First-principles data

At the r²SCAN+rVV10 level, C26H20N2O2S4 (P-1, No. 2) shows a Vzz(O) of -14.2 ×10²¹ V/m², a quadrupole asymmetry parameter for oxygen of 0.08, a magnitude of the O quadrupole coupling constant of 8.81 MHz, a frequency of the uppermost O NQR line of 2.64 MHz, a Vzz(N) of -6.05 ×10²¹ V/m² and a quadrupole asymmetry parameter for nitrogen of 0.14.